First-principles data

* perovskite lanthanum rhodate: GGA-PBEsol cell volume V (20 atoms) 245.2 Å³
* Ba2Mn2BeAs2Te2 (P-4m2): r2SCAN+rVV10 cell volume V 232.7 Å³, number of formula units Z 1